Calculated properties

| Formula | Space group | Method | Result |
|---|---|---|---|
| B<sub>3</sub>Cd<sub>4</sub>GdO<sub>10</sub> | Cm, No. 8 | r²SCAN | magnetic transition temperature (MFA) 8.6 K; Curie–Weiss temperature -8.6 K; energy width of the spin-wave spectrum 0.64 meV; maximum magnon velocity v<sub>max</sub> 0.34 km/s |
| strontium yttrium copper oxide SrYCu<sub>2</sub>O<sub>5</sub> | P4/mmm, No. 123 | r²SCAN | magnetic transition temperature (MFA) 452 K; Curie–Weiss temperature -189 K; energy width of the spin-wave spectrum 436 meV; maximum magnon velocity v<sub>max</sub> 57 km/s |
| Rb4Fe2O5 | C2/c | r²SCAN | magnetic transition temperature (MFA) 865 K; Curie–Weiss temperature -891 K; energy width of the spin-wave spectrum 93 meV |
| Sr3Mn2O6 | I4/mmm | r²SCAN | magnetic transition temperature (MFA) 297 K; Curie–Weiss temperature -332 K; energy width of the spin-wave spectrum 41 meV |